DFT results

Task: estimate the r²SCAN result for KBa4Nb3S12 (space group P-1).
Answer: conventional cell volume 1278 Å³ and number of atoms in the cell 40